Simulation summary

When HfSrO3 in P63mc, No. 186 (15 GPa) is calculated with HSEsol, the calculated energy band gap is 3.85 eV. Experiment gives HfSrO3 (cubic perovskite, Pm-3m) at ambient pressure a band gap of 6.1 eV.

We ran HSE06 on Re2BrCl7 in P2/c, No. 13 and found that its calculated Eg^dir is 2.38 eV.

We ran r²SCAN+rVV10 on rock-salt NaBr and found that its ω_max(Γ) with LO-TO splitting is 214 cm⁻¹ and its zone-center LO phonon frequency is 214 cm⁻¹. In experiments on NaBr (Fm-3m), the zone-centre LO phonon is 201 cm⁻¹.

When TiK2At6 in Fm-3m, No. 225 is calculated with r²SCAN+rVV10, the distance to the convex hull is 31 meV/atom, the mass density is 6.02 g cm⁻³ and the E_form (SOC) is -0.866 eV/atom.

When Ag7SeS2F2 in Imm2 is calculated with r²SCAN, the Ag–F nearest-neighbor distance is 2.34 Å, the Ag–S nearest-neighbor distance is 2.44 Å and the Ag–Se nearest-neighbor distance is 2.52 Å.

We ran HSE06 + spin-orbit coupling on conduction-band electrons in Ag8SF6 in R-3, No. 148 and found that its (PF/τ)_max (300 K) is 2.6 ×10¹⁰ W/(m K² s), its (PF/τ)_max (600 K) is 7.1 ×10¹⁰ W/(m K² s) and its (PF/τ)_max (900 K) is 13 ×10¹⁰ W/(m K² s).

We ran r²SCAN+U on NpPdHg2O6 in C2/m, No. 12 and found that its mean net atomic charge of Hg from Bader analysis is 1.08 e, its mean net atomic charge of Pd from Bader analysis is 0.99 e, its mean net atomic charge of Np from Bader analysis is 2.82 e and its mean net atomic charge of O from Bader analysis is -0.99 e.

When Ta-site Tm (Tm(Ta)) in TaAlO4 in Pbcn, No. 60 (growth conditions most conducive to defect formation) is calculated with r²SCAN with HSE06 band edges (remark: further charges may be stable), the defect formation energy ΔHD,q (q = -1, EF = EV) is 4.95 eV and the defect formation energy ΔHD,q (q = -2, EF = EV) is 6.39 eV.

When Mo6ZnTe6 in C2, No. 5 is calculated with r²SCAN+rVV10, the bare plasma frequency ωpl is 1.04 eV, the Fermi velocity vF (rms) is 3.54 ×10⁵ m/s, the ρ0 × λ is 214 ×10⁻¹⁶ Ω m², the minimum unscreened plasma frequency is 0.23 eV, the max. plasma freq. is 1.76 eV and the ρ × λ (best axis) is 82.6 ×10⁻¹⁶ Ω m².

We ran r²SCAN+rVV10 on ZrCs2Te3 in Cmcm, No. 63 and found that its main component Vzz of the EFG tensor at Cs is 5.93 ×10²¹ V/m², its Cs quadrupolar asymmetry parameter ηQ is 0.67, its unsigned quadrupole coupling constant (QCC) of Cs is 0.492 MHz, its highest ν_NQR(Cs) is 0.100 MHz, its main component Vzz of the EFG tensor at Zr is -3.47 ×10²¹ V/m² and its Zr quadrupolar asymmetry parameter ηQ is 0.80.

When S-site N (N(S)) in SnCdAg2SeS3 in Cm, No. 8 (2a site, fractional coordinates 0.86, 0, 0.72, growth limit where the defect forms most readily) is calculated with r²SCAN+rVV10 with HSE06 band edges, the defect formation energy ΔHD,q (q = +1, EF = EV) is 4.09 eV, the defect formation energy ΔHD,q (q = 0, EF = EV) is 3.37 eV and the defect formation energy ΔHD,q (q = -1, EF = EV) is 4.12 eV.

We ran r²SCAN on AlCuRu2Sc4 in R-3m, No. 166 and found that its ΔEf is -0.51 eV/atom.